Calculated properties

Formula; Space group; Functional; Result
Al4CoEu2Si2; I4/mmm; DFT (r2SCAN); conventional cell volume (Z = 2) 342.2 Å³
ordered Sn0.25Ge0.25Si0.5As; C2/m; r2SCAN+rVV10; "unit cell volume 785.6 Å³; number of atoms in the cell 32; volume per atom 24.55 Å³"
3C-aluminum nitride; -; r2SCAN+rVV10; "volume of the unit cell (8 atoms) 83.12 Å³; volume per atom 10.39 Å³"
AuCo2Te4; Fd-3m; DFT (r2SCAN); "cell volume 1300 Å³; number of atoms in the cell 56"
MgNaP; P6_3mc; DFT (r2SCAN); unit cell volume (Z = 2) 148.6 Å³
Na3NbO4; I-43m; DFT (r2SCAN); "unit cell volume 771.2 Å³; number of formula units Z 8"
AuLuS2; R-3m; r2SCAN+rVV10; unit cell volume (hexagonal axes, 12 atoms) 295.2 Å³
germanium monosulfide; R3m; DFT (PBEsol); "unit-cell volume (hexagonal axes) 116.0 Å³; number of formula units Z 3"
GaO2Rb; I4_1/amd; SevenNet-0+D3(BJ) (machine-learned potential); "unit cell volume 296.2 Å³; number of formula units Z 4; volume per atom 18.51 Å³"
vacancy-ordered double perovskite Rb2TeBr6; Fm-3m; DFT (PBE); "cell volume V 1365 Å³; number of atoms in the cell 36"
fluorite cadmium fluoride; Fm-3m; DFT (PBE); "unit cell volume 165.6 Å³; number of formula units Z 4"
silver antimonate; C2/m; DFT (LDA); conventional cell volume (Z = 4) 268.0 Å³
IrRhTa; P6_3/mmc; PET-OMAD-S (machine-learned potential); unit cell volume (6 atoms) 89.59 Å³
Ti3MoRu2; P4/mmm; DFT (r2SCAN); "unit cell volume 89.03 Å³; number of atoms in the cell 6; volume per atom 14.84 Å³"
Zn5HgO6; C2/m; MACE-MPA-0 (machine-learned potential); volume of the conventional unit cell (24 atoms) 265.5 Å³
Be2S3Zn; Cc; MS-PBEl; "unit-cell volume 389.1 Å³; number of formula units Z 4; volume per atom 16.21 Å³"